Simulation summary

| compound | space group | method | result |
|---|---|---|---|
| VNiAs | P6̄2m | DFT-r2SCAN | elastic shear modulus 77.0 GPa; Young's modulus E 198 GPa; lateral contraction ratio ν 0.29; crystallographic density D_x 7.71 g cm⁻³; bulk modulus −V(∂P/∂V) 156 GPa; A_U 0.05 |
| Zr5N4 | I4/m | DFT-r2SCAN | elastic shear modulus 113 GPa; Young's modulus E 290 GPa |
| Ag₂Mg₂F₇ | Fd3̄m | DFT-r2SCAN | elastic shear modulus 32.0 GPa; Young's modulus E 86.6 GPa; lateral contraction ratio ν 0.35; crystallographic density D_x 4.88 g cm⁻³; bulk modulus −V(∂P/∂V) 97.0 GPa; A_U 0.00 |
| Nb2Ru3In | P4/mmm | DFT-r2SCAN | elastic shear modulus 76.4 GPa; Young's modulus E 205 GPa; lateral contraction ratio ν 0.34; crystallographic density D_x 10.4 g cm⁻³; bulk modulus −V(∂P/∂V) 215 GPa; A_U 0.54 |
| Ba3Cr2MoO9 | P63/mmc | DFT-r2SCAN | elastic shear modulus 86 GPa; Young's modulus E 215 GPa |
| Ni₃Cu | Pm3̄m | DFT-r2SCAN | elastic shear modulus 88 GPa; Young's modulus E 231 GPa |
| ScCoRuSn | F4̄3m | DFT-r2SCAN | elastic shear modulus 91.4 GPa; Young's modulus E 226 GPa; lateral contraction ratio ν 0.24; crystallographic density D_x 8.63 g cm⁻³; bulk modulus −V(∂P/∂V) 143 GPa; A_U 0.05 |
| Sc₂RhPd | P4/mmm | DFT-r2SCAN | elastic shear modulus 43.5 GPa; Young's modulus E 118 GPa; lateral contraction ratio ν 0.35; crystallographic density D_x 7.22 g cm⁻³; bulk modulus −V(∂P/∂V) 134 GPa; A_U 0.16 |
| Ti₂ON | P4/mmm | DFT-r2SCAN | elastic shear modulus 146 GPa; Young's modulus E 367 GPa; lateral contraction ratio ν 0.26; crystallographic density D_x 5.46 g cm⁻³; bulk modulus −V(∂P/∂V) 255 GPa; A_U 0.84 |
| Sr₂MnRh₃Ge₄ | P4̄m2 | DFT-r2SCAN | elastic shear modulus 30.1 GPa; Young's modulus E 81.8 GPa; lateral contraction ratio ν 0.36; crystallographic density D_x 7.21 g cm⁻³; bulk modulus −V(∂P/∂V) 96.1 GPa; A_U 1.2 |
| Heusler TmPd₂Sn | - | r2SCAN+rVV10 | elastic shear modulus 34.1 GPa; Young's modulus E 94 GPa |
| VMnCoGa | F4̄3m | DFT-r2SCAN | elastic shear modulus 88 GPa; Young's modulus E 198 GPa |
| C₁₀H₆Cd₂O₁₀ | C2/c | r2SCAN+rVV10 | elastic shear modulus 19.2 GPa; Young's modulus E 49.5 GPa; lateral contraction ratio ν 0.29; crystallographic density D_x 3.05 g cm⁻³; bulk modulus −V(∂P/∂V) 34.7 GPa; A_U 2.3 |
| Zr₅Ga₂C₃ | R3̄m | r2SCAN+rVV10 | elastic shear modulus 107 GPa; Young's modulus E 258 GPa |
| TiNbS₄ | P2/m | r2SCAN+rVV10 | elastic shear modulus 23.9 GPa; Young's modulus E 60.8 GPa; lateral contraction ratio ν 0.27; crystallographic density D_x 3.74 g cm⁻³; bulk modulus −V(∂P/∂V) 35.2 GPa; A_U 11 |
| hexagonal perovskite Ba₅Ta₄O₁₅ | - | DFT-r2SCAN | elastic shear modulus 67 GPa; Young's modulus E 172 GPa |
| CoRuSb₄ | P2/m | DFT-r2SCAN | elastic shear modulus 81.7 GPa; Young's modulus E 198 GPa; lateral contraction ratio ν 0.21; crystallographic density D_x 8.62 g cm⁻³; bulk modulus −V(∂P/∂V) 112 GPa; A_U 0.58 |
| Mo2Cr | Cmcm | DFT-r2SCAN | elastic shear modulus 118 GPa; Young's modulus E 299 GPa; lateral contraction ratio ν 0.26; crystallographic density D_x 9.32 g cm⁻³; bulk modulus −V(∂P/∂V) 210 GPa; A_U 0.37 |
| Mg₂MnTeO₆ | R3 | r2SCAN+U | elastic shear modulus 70.4 GPa; Young's modulus E 183 GPa; lateral contraction ratio ν 0.30; crystallographic density D_x 4.93 g cm⁻³; bulk modulus −V(∂P/∂V) 149 GPa; A_U 0.31 |
| CsCuMgF₆ | Cm | r2SCAN+U | elastic shear modulus 36 GPa; Young's modulus E 90 GPa |
| Ba₂Cu₃O₅ | Cmmm | DFT-r2SCAN | elastic shear modulus 50.1 GPa; Young's modulus E 130 GPa; lateral contraction ratio ν 0.29; crystallographic density D_x 6.06 g cm⁻³; bulk modulus −V(∂P/∂V) 98.3 GPa; A_U 1.4 |
| Li₄Fe₃Ti₃Sn₂O₁₆ | Cm | r2SCAN+U | elastic shear modulus 70 GPa; Young's modulus E 182 GPa |
| TiRhSi | Pnma | DFT-r2SCAN | elastic shear modulus 99 GPa; Young's modulus E 255 GPa |
| Hf₈CoSi₃ | P422 | DFT-r2SCAN | elastic shear modulus 77 GPa; Young's modulus E 195 GPa |